First-principles data

| Compound | Space group | Theory | Result |
|---|---|---|---|
| TaB2 | P63/mmc | PBE | cell volume V (12 atoms) 118.0 Å³; volume per atom 9.837 Å³ |
| AlBi₂NiO₆ | R3 | PBEsol | unit cell volume (hexagonal axes) 335.0 Å³; number of formula units Z 3 |
| Ag₆Au₂Bi | Immm | PBEsol | conventional cell volume 325.4 Å³; number of atoms in the cell 18 |
| Cs2TlF5 | Cmcm | r2SCAN | unit cell volume 790.1 Å³; number of atoms in the cell 32; volume per atom 24.69 Å³ |
| MgY2ZrN4 | I-42m | MACE-MPA-0 (machine-learned potential) | cell volume (Z = 2) 265.6 Å³ |
| HfScZnAl3 | R3m | PET-OMAD-S (machine-learned potential) | conventional cell volume (hexagonal axes) 304.2 Å³; number of formula units Z 3; volume per atom 16.90 Å³ |
| ZnSiO3 | Pnma | PBEsol | cell volume V (20 atoms) 165.7 Å³ |
| CClSr | C2/m | r2SCAN | cell volume 284.6 Å³; number of atoms in the cell 12 |
| WTeMoO9 | P3m1 | PBEsol | conventional cell volume (Z = 1) 163.5 Å³ |
| S₃Se | Cmc2₁ | PBE+D3(BJ) | cell volume V 338.1 Å³; number of formula units Z 4; volume per atom 21.13 Å³ |
| Cs2CrCl6 | P63mc | r2SCAN+U+rVV10 | volume of the conventional unit cell (18 atoms) 506.2 Å³ |
| CaF₂I₂Sn | P4mm | LDA | conventional cell volume (Z = 1) 139.0 Å³ |